DFT results

At the r²SCAN shifted to the HSE06 gap level, catamarcaite Cu₆GeWS₈ shows a calculated absorption onset relative to the band gap of 0.02 eV, a direct absorption edge (α = 10 μm⁻¹) of 2.59 eV, a linear absorption coefficient (direct transitions, 589 nm) of 1.1 per μm and a maximum theoretical PV efficiency for a 0.5-micrometer-thick absorber (direct absorption only) of 20.0 %.
At the r²SCAN level, MgTiCoPt (F4̄3m, cubic) shows a real part of the dielectric constant at a wavelength of 633 nm of 11 and a dielectric loss factor ε″ at 633 nm wavelength of 27.
According to GGA-PBEsol, Al₂Se₃ (Pna2₁, orthorhombic) (+1.6% uniaxial strain along [100]) has an electron effective mass m* of 0.13 m₀.
According to r²SCAN, TlFeNpO₆ (P3̄1c, trigonal) has an ab-plane hole mass of 22 m₀ and a hole mass parallel to the c-axis of 22 m₀.
According to r²SCAN+U, LiUO3 (R3c) has a spontaneous electric polarisation (P_s) of 10.0 μC cm⁻² and a switching energy barrier ΔE (upper limit) of 0.2 meV atom⁻¹.
According to r²SCAN, ScNbZn₆ (P4/mmm, tetragonal) has an imaginary part of the interband dielectric function at 0.5 eV of 80, an imaginary part of the interband dielectric function at 0.75 eV of 57, an imaginary part of the interband dielectric function at 1 eV of 32, an imaginary part of the interband dielectric function at 1.25 eV of 29, an imaginary part of the interband dielectric function at 1.5 eV of 25 and an imaginary part of the interband dielectric function at 2 eV of 13.
According to r²SCAN, LaHfFe₁₀ (Pmmm, orthorhombic) has a lanthanum 5d occupation number per atom of 2.7, a lanthanum 5d band centre (filled states only, Fermi level at zero) of -2.36 eV, a lanthanum 4f occupation number per atom of 0.2, a lanthanum 4f band centre (filled states only, Fermi level at zero) of -1.56 eV, a hafnium 5d occupation number per atom of 3.0 and a hafnium 5d band centre (filled states only, Fermi level at zero) of -2.46 eV.
According to r²SCAN+rVV10 shifted to the HSE06 gap, Ag₂GeTe₂Se (Cmc2₁, orthorhombic) has a calculated absorption onset relative to the band gap of 0.20 eV, a direct absorption edge (α = 10 μm⁻¹) of 1.27 eV, a linear absorption coefficient (direct transitions, 589 nm) of 19 per μm and a maximum theoretical PV efficiency for a 0.5-micrometer-thick absorber (direct absorption only) of 16.7 %.
According to r²SCAN, Sn3Te2Se (R32) has a formation energy per atom of -0.15 eV per atom.
According to MACE-MPA-0 (machine-learned potential), Ti2Ni2In (P4/mbm) (remark: without LO-TO splitting) has a highest-frequency Γ mode without LO–TO splitting of 241 cm^-1.
According to HSE06 with spin–orbit coupling, negative charge carriers (e⁻) in Ba₂AlH₇ (C2/c, monoclinic) has a peak τ-scaled power factor σS²/τ at 300 K of 10 ×10¹⁰ W/(m K² s), a peak τ-scaled power factor σS²/τ at 600 K of 18 ×10¹⁰ W/(m K² s) and a peak τ-scaled power factor σS²/τ at 900 K of 23 ×10¹⁰ W/(m K² s).
According to r²SCAN, FeCo₅Ga₄ (R3̄m, rhombohedral) has a B_0 of 189 GPa.
At the r²SCAN level, La₃Pd₂Al₄ (C2/m, monoclinic) shows a second-order elastic constant C11 of 122 GPa, a second-order elastic constant C12 of 56.0 GPa, a second-order elastic constant C13 of 35.2 GPa, a second-order elastic constant C22 of 128 GPa, a second-order elastic constant C23 of 51.8 GPa and a second-order elastic constant C33 of 117 GPa.
At the r²SCAN+rVV10 with HSE06 band edges level, a native Bi interstitial (Biᵢ) in BaMg₂Bi₂ (P3̄m1, trigonal) (remark: further charges may be stable) shows a no-phonon line energy for hole trapping by the defect in charge state 0 of 0.74 eV, an E_rel (h⁺ capture at q = 0) of 0.23 eV, an average phonon energy ⟨ħω⟩ for hole trapping at a defect of charge 0 of 17 meV, a lower bound on the Huang–Rhys factor S for hole capture in charge state 0 of 13.5, a classical hole capture barrier from the configuration coordinate diagram (initial charge 0) of 0.29 eV and a peak emission energy E_em for hole capture at charge 0 (if radiative) of 0.51 eV.
At the r²SCAN level, La₂PdN (Cmcm, orthorhombic) shows a lightness (L*) of 69, a CIE a* of 8, a CIELAB yellow-blue coordinate b* of 8 and a C*_ab of 12.
According to r²SCAN+rVV10, Cs2LiSbBr6 (Fm-3m) has a splitting of the top two valence bands of 0.70 eV.
At the r²SCAN+U level, LiLa₂FeO₆ (R3̄, rhombohedral) (at 300 K) shows a frequency below which phonons contribute 50% of κ_L in 100 nm grains of 89 cm^-1 and a frequency below which phonons contribute 90% of κ_L in 100 nm grains of 543 cm^-1.
According to HSE06 with spin–orbit coupling, PbSn₃Te₄ (Cmmm, orthorhombic) has a Seebeck coefficient S_c of the undoped material at 300 K of 34 uV/K, a Seebeck coefficient S_c of the undoped material at 600 K of 41 uV/K and a Seebeck coefficient S_c of the undoped material at 900 K of 60 uV/K.
According to r²SCAN+rVV10, Rb₂Ge₂S₅ (C2/c, monoclinic) has a second-order elastic constant C11 of 29.5 GPa, a second-order elastic constant C12 of 12.8 GPa, a second-order elastic constant C13 of 12.2 GPa, a second-order elastic constant C22 of 27.1 GPa, a second-order elastic constant C23 of 11.1 GPa and a second-order elastic constant C33 of 29.1 GPa.
According to HSE, FeIr₂ (112̄0) (P3̄m1, trigonal) (6.7 Å film) (remark: doubtful: it includes the strain energy of another functional's geometry) has a surface formation energy of 2.75 J/m².
According to r²SCAN, TaMoRh6 (P4/mmm) has a density of states at the Fermi level of 0.58 per eV per atom.
At the optB88-vdW level, Cs₂KRbCa₄Sb₄ (I4mm, tetragonal) (remark: doubtful) shows an electron effective mass m* of 0.24 m₀.
According to HSE, BaSbO₃ (C2/m, monoclinic) (+2.25% uniaxial strain along [001], other dimensions held) (remark: doubtful) has an electron effective mass m* of 0.27 m₀.
At the r²SCAN level, La₂In₃Sn (Pmm2, orthorhombic) shows a wavelength at the reflectance minimum of 520 nm and a reflectivity at the bottom of the spectral dip of 45 %.
According to a dielectric-dependent hybrid with spin–orbit coupling, the β-Al₀.₇₅In₀.₂₅GaO₃/β-(Al₀.₁₂₅Ga₀.₈₇₅)₂O₃ heterojunction on β-Al₀.₇₅In₀.₂₅GaO₃(001) (remark: this method failed a lab check: barrier for holes) has a VBO (first layer relative to the second layer) of -0.011 eV.
According to r²SCAN+rVV10, Cs₄I₃Cl (Cmmm, orthorhombic) has a calculated smallest direct gap including spin–orbit coupling (SOC) of 4.09 eV.
According to GGA-PBEsol, TiFe₃Al₂ (P4/mmm, tetragonal) (-3.6% biaxial strain in the (001) plane) has an a-axis lattice constant of 2.778 Å, a c of 8.847 Å, a volumetric mass density of 6.553 g/cm^3, a mean nearest-neighbor separation of 2.451 Å, a shortest Ti–X distance (X in the first shell) of 2.455 Å and a largest Ti–ligand distance in the first coordination shell of 2.455 Å.
According to PET-MAD-S 1.6 (machine-learned potential), SnSi6C3Ge4 (R3m) has a minimum optical phonon frequency ω_min at the Γ point (imaginary modes negative) of 44.23 cm^-1.
According to GGA-PBE, CuF (F4̄3m, cubic) has a formation energy per atom of -0.77 eV per atom.
At the r²SCAN+rVV10 level, InGa₃S₄ (P2₁/m, monoclinic) shows a B_0 of 32 GPa.
At the evGW0@r²SCAN level, Cs₂KHTe₂O₈ (C2/m, monoclinic) shows a calculated bandgap of 6.61 eV.
According to r²SCAN with HSE06 band edges, a native O interstitial (Oᵢ) in scheelite-type ScVO₄ (I4₁/a, tetragonal) (in the growth that favours it most) has a formation energy at the VBM for charge state +2 of 1.19 eV, a formation energy at the VBM for charge state +1 of 1.98 eV, a formation energy at the VBM for charge state 0 of 3.21 eV, a formation energy at the VBM for charge state -1 of 6.16 eV and a formation energy at the VBM for charge state -2 of 8.34 eV.